{"compound": "rhombohedral GaLa2Te", "space_group": "#166", "method": "MACE-MPA-0 (machine-learned potential)", "volume of the unit cell (hexagonal axes) [Å³]": 393.7, "number of atoms in the cell": 12}
{"compound": "orthorhombic Zn2Hg2MgS5", "space_group": "#44", "method": "DFT-PBE", "conventional cell volume [Å³]": 464.7, "number of formula units Z": 2}
{"compound": "rhombohedral GaMg16Ba2", "space_group": "#160", "method": "DFT-r2SCAN", "cell volume V (hexagonal axes, 57 atoms) [Å³]": 1485, "volume per atom [Å³]": 26.06}
{"compound": "orthorhombic silicon carbide (SiC)", "space_group": "#45", "method": "GFN1-xTB (tight binding)", "unit cell volume [Å³]": 173.5, "number of formula units Z": 8, "volume per atom [Å³]": 10.84}
{"compound": "rhombohedral Sn2NiPtHf2", "space_group": "#160", "method": "MACE-MPA-0 (machine-learned potential)", "unit cell volume (hexagonal axes, Z = 3) [Å³]": 365.3, "volume per atom [Å³]": 20.29}
{"compound": "orthorhombic CdAgCsSe2", "space_group": "#67", "method": "DFT-PBEsol", "cell volume V (20 atoms) [Å³]": 596.9}
{"compound": "triclinic CoFeO4H2", "space_group": "#2", "method": "DFT-r2SCAN", "unit cell volume [Å³]": 119.7, "number of formula units Z": 2, "volume per atom [Å³]": 7.480}
{"compound": "monoclinic Zn3IrTi", "space_group": "#11", "method": "DFT-r2SCAN", "cell volume (10 atoms) [Å³]": 149.7}
{"compound": "monoclinic IrCs5O6", "space_group": "#12", "method": "DFT-r2SCAN", "cell volume (24 atoms) [Å³]": 527.3, "volume per atom [Å³]": 21.97}
{"compound": "Sn3CdTe4", "space_group": "Cmmm", "method": "DFT-PBEsol", "unit cell volume [Å³]": 476.7, "number of atoms in the cell": 16}
{"compound": "orthorhombic ZnRhSr2", "space_group": "#38", "method": "DFT-PBEsol", "unit cell volume [Å³]": 217.2, "number of atoms in the cell": 8}
{"compound": "trigonal Mg5CdSe6", "space_group": "#156", "method": "HSEsol", "unit cell volume [Å³]": 313.7, "number of formula units Z": 1, "volume per atom [Å³]": 26.14}